Simulation summary

compound; space group; case; method; remark; result
Zr2IrNi; Amm2, no. 38; -; PET-OMat-S (machine-learned potential); -; B0 155 GPa
TiSiO4; F-43m, no. 216; Si self-interstitial (Si_{i}); HSE06; further charges may be stable; "E(2+/+) - E_VBM 2.13 eV; E_CBM - E(2+/+) 3.73 eV; E(+/0) - E_VBM 4.73 eV; E_CBM - E(+/0) 1.13 eV"
Cs6CdO4; P63mc; -; r2SCAN+rVV10; -; "mean net atomic charge of Cs from Bader analysis 0.75 e; mean net atomic charge of Cd from Bader analysis 1.02 e; mean net atomic charge of O from Bader analysis -1.38 e"
BaPtSi3(100) surface; I4mm, no. 107; top layer BaPtSi3, then BaPtSi3; r2SCAN; -; E_vac − EF 3.55 eV
2-MnP4; P-1, no. 2; S replacing P (S_{P}), 2i site at (0.24, 0.83, 0.12), under the growth conditions most favorable for the defect; r2SCAN with HSE06 band edges; -; "E_form at the VBM (q = 0) 1.12 eV; E_form at the VBM (q = -1) 2.63 eV"
Rb3Ce2PuTe6; C2/m; -; r2SCAN+rVV10; -; "electron DOS effective mass 8.1 m_e; NC (300 K) 5.8e+20 cm^-3; gap to the next-higher conduction band in the same spin channel 0.04 eV; opposite-spin CB edge relative to the overall CB minimum 0.55 eV; hole density-of-states effective mass 17 m_e; effective valence band density of states (300 K) 1.8e+21 cm^-3"
BaCa2MgRh; P4/mmm, no. 123; -; r2SCAN; -; "net magnetization 0.048 T; spin polarisation at the Fermi level 8 %"
CoRh2Se6; C2/m, no. 12; -; r2SCAN; metallic, and in good metals electrons carry most of the heat; "bulk-to-shear modulus ratio 1.74; longitudinal sound velocity 4.81 km/s; transverse sound velocity 2.74 km/s; average sound velocity 3.05 km/s; Debye temperature 343 K; κL,min 0.82 W m-1 K-1"
MgRhZn2; P4/mmm, no. 123; -; r2SCAN; -; "shear modulus 47.2 GPa; elastic modulus 125 GPa; Poisson's ratio ν 0.33; density 7.47 g/cm³; incompressibility K 120 GPa; A^U 1.9"
LaGd5IrSe2; Amm2, no. 38; -; r2SCAN; -; E_form -1.00 eV atom⁻¹
film of MoP2(111) [Cmc21] on CaS(100) [Fm-3m], fit 2; -; -; r2SCAN+rVV10; -; "minimum distance across the interface d_min 2.68 Å; interface dipole Δ 1.30 eV"
Sc2Ni2Pd; P4/mbm, no. 127; -; r2SCAN; -; "Sc 3d partial density of states at the Fermi level per eV per Sc atom 0.52; Ni 3d partial density of states at the Fermi level per eV per Ni atom 0.34; Pd 4d partial density of states at the Fermi level per eV per Pd atom 0.17"
Sc6SiTe5; C2/m; -; r2SCAN; -; B0 60 GPa
La2SnS5; Pbam, no. 55; Al replacing Sn (Al_{Sn}), growth conditions giving the lowest defect formation energy; r2SCAN with HSE06 band edges; further charges may be stable; "E_form at the VBM (q = +1) 1.25 eV; E_form at the VBM (q = -1) 1.24 eV"
Ga2O3; C2/m; Zn migration by the vacancy mechanism, β-phase, on Ga's site, paired with a vacancy of Ga, charge -4; HSE06; The guest and the vacancy have formal charges of one sign, so they may repel, and be kept together only by the definition; "barrier to migration in the [0 0 1] direction 2.14 eV; highest saddle-point energy for solute jumps 1.19 eV"
EuGa2Se4; Fddd, no. 70; -; PBE0; -; calculated electronic band gap 3.02 eV